DFT results

Sc3Ta2NbC6 in C2/m, (010) surface, 4.8 Å film / PBEsol+DMFT / electronic specific-heat coefficient γ 14.76 mJ/(mol K²)
amorphous Si37Al35La28 oxide / r²SCAN+rVV10 (remark: a learned potential made the glass) / vibrational contribution to the entropy at 300 K 2.06 k_B per atom / zero-point vibrational energy 85.9 meV per atom
GeSiO4 in I-4 / r²SCAN, quasi-harmonic to first order, at constant pressure, with the electrons' part, if any / r2SCAN isobaric heat capacity at 300 K 96.6 J/(mol K)
SrLa3Ru in Cmmm / r2SCAN / energy above the convex hull 55 meV per atom / crystal binding energy relative to isolated atoms 4.14 eV per atom / density of states at the Fermi energy 1.02 per eV per atom / bare linear specific-heat coefficient γb 11.95 mJ/(mol K²) / ρ 5.29 g cm⁻³
BaCuSi2P3 in P2_1/m, no. 11 / r2SCAN / 50 K vibrational entropy 26.6 J/(mol K) / 100 K vibrational entropy 70.7 J/(mol K) / 200 K vibrational entropy 147.0 J/(mol K) / 298 K vibrational entropy 203.7 J/(mol K) / 600 K vibrational entropy 316.4 J/(mol K) / 1000 K vibrational entropy 403.9 J/(mol K)
YNiPdSi2 in I-4m2, no. 119 / r2SCAN / energy above the convex hull 32 meV per atom / crystal binding energy relative to isolated atoms 5.33 eV per atom / density of states at the Fermi energy 0.55 per eV per atom / bare linear specific-heat coefficient γb 6.45 mJ/(mol K²) / ρ 6.47 g cm⁻³
MgCu5Zn2 in Immm / r2SCAN / energy above the convex hull 90 meV per atom / crystal binding energy relative to isolated atoms 3.04 eV per atom / density of states at the Fermi energy 0.29 per eV per atom / bare linear specific-heat coefficient γb 5.52 mJ/(mol K²) / ρ 7.56 g cm⁻³
CoPtSe4 in P2/m, no. 10 / PBEsol+DMFT / electronic specific-heat coefficient γ 4.326 mJ/(mol K²)
Ni2Pd2Pt in Immm, no. 71 / r2SCAN / energy above the convex hull 28 meV per atom / crystal binding energy relative to isolated atoms 4.68 eV per atom / density of states at the Fermi energy 1.07 per eV per atom / bare linear specific-heat coefficient γb 12.55 mJ/(mol K²) / ρ 12.98 g cm⁻³ / DFT+SOC formation energy -0.036 eV per atom
NiMn6Pd in Pmm2, no. 25 / PBEsol+DMFT / electronic specific-heat coefficient γ 59.952 mJ/(mol K²)
RbAg4Cu3F12 in Im-3, no. 204 / r²SCAN+U / energy above the convex hull 40 meV per atom / density of states at the Fermi energy 0.29 per eV per atom / bare linear specific-heat coefficient γb 14.0 mJ/(mol K²) / ρ 5.32 g cm⁻³
Cr3Si-type Mo3Sn / PBEsol+DMFT / electronic specific-heat coefficient γ 6.508 mJ/(mol K²)
Sr3Cu3Zn8 in Immm / r2SCAN / energy above the convex hull 51 meV per atom / crystal binding energy relative to isolated atoms 2.23 eV per atom / density of states at the Fermi energy 0.41 per eV per atom / bare linear specific-heat coefficient γb 13.6 mJ/(mol K²) / ρ 5.81 g cm⁻³
K2ZnSiTe4 in I-42m, no. 121 / r²SCAN, harmonic, at constant volume / harmonic heat capacity CV at 298 K (r2SCAN) 191.2 J/(mol K)
Y5CTe5 in C2/m, no. 12 / r²SCAN+rVV10 / energy above the convex hull 79 meV per atom / crystal binding energy relative to isolated atoms 5.22 eV per atom / density of states at the Fermi energy 0.26 per eV per atom / bare linear specific-heat coefficient γb 6.8 mJ/(mol K²) / ρ 5.76 g cm⁻³ / DFT+SOC formation energy -1.402 eV per atom
LaNi9Si2 in I4_1/amd, no. 141 / r2SCAN / energy above the convex hull 0.0 meV per atom / crystal binding energy relative to isolated atoms 5.03 eV per atom / density of states at the Fermi energy 0.54 per eV per atom / bare linear specific-heat coefficient γb 15.1 mJ/(mol K²) / ρ 8.13 g cm⁻³
Al4PAs2Sb in Pmm2, no. 25 / PET-OMAD-S (machine-learned potential) / min. optical phonon freq. at Γ (imag. as negative) 65.33 cm-1 / isotropically averaged linear thermal expansion coefficient (TEC) at 300 K 3.897 ×10⁻⁶ K⁻¹ / Gruneisen gamma at 300 K 0.495 / constant-pressure heat capacity (Cp) at 300 K 176.32 J/(mol K) / entropy S at T = 298.15 K 223.60 J/(mol K)
Tm2NiSn6 in Cmmm / r2SCAN (remark: 4f levels left out) / energy above the convex hull 0.0 meV per atom / density of states at the Fermi energy 0.31 per eV per atom / bare linear specific-heat coefficient γb 6.57 mJ/(mol K²) / ρ 8.68 g cm⁻³ / DFT+SOC formation energy -0.445 eV per atom
ZrNi2P2 in P-3m1, no. 164 / r2SCAN / energy above the convex hull 9 meV per atom / crystal binding energy relative to isolated atoms 5.36 eV per atom / density of states at the Fermi energy 0.55 per eV per atom / bare linear specific-heat coefficient γb 6.50 mJ/(mol K²) / ρ 6.28 g cm⁻³
Zr2Ag in I4/mmm, no. 139 / r2SCAN / Cv (T = 50 K) 30.0 J/(mol K) / Cv (T = 100 K) 55.5 J/(mol K) / Cv (T = 200 K) 69.0 J/(mol K) / Cv (T = 298 K) 72.0 J/(mol K) / Cv (T = 600 K) 74.1 J/(mol K) / Cv (T = 1000 K) 74.7 J/(mol K)
Y2Ru3Ga in P6_3/mmc, no. 194 / r2SCAN / energy above the convex hull 11 meV per atom / crystal binding energy relative to isolated atoms 5.44 eV per atom / density of states at the Fermi energy 0.57 per eV per atom / bare linear specific-heat coefficient γb 8.04 mJ/(mol K²) / ρ 8.47 g cm⁻³
Ag3In2Ga2 in C2/m, no. 12 / r2SCAN / energy above the convex hull 60 meV per atom / crystal binding energy relative to isolated atoms 2.71 eV per atom / density of states at the Fermi energy 0.30 per eV per atom / bare linear specific-heat coefficient γb 4.90 mJ/(mol K²) / ρ 8.17 g cm⁻³
RuRhPt2 in P4/mmm, no. 123 / r2SCAN / min. optical phonon freq. at Γ (imag. as negative) 126.3 cm-1 / isotropically averaged linear thermal expansion coefficient (TEC) at 300 K 8.468 ×10⁻⁶ K⁻¹ / Gruneisen gamma at 300 K 2.597 / constant-pressure heat capacity (Cp) at 300 K 101.56 J/(mol K) / entropy S at T = 298.15 K 144.72 J/(mol K)
Hf3NbZn2 in P4/mmm / r2SCAN / energy above the convex hull 50 meV per atom / crystal binding energy relative to isolated atoms 4.88 eV per atom / density of states at the Fermi energy 0.91 per eV per atom / bare linear specific-heat coefficient γb 12.96 mJ/(mol K²) / ρ 11.29 g cm⁻³ / DFT+SOC formation energy -0.135 eV per atom